Within r²SCAN with spin-orbit coupling, NbP (I4₁md) is found to have a band gap by r2SCAN with spin-orbit coupling of 0.00 eV and a topological band gap by r2SCAN of 0.00 eV.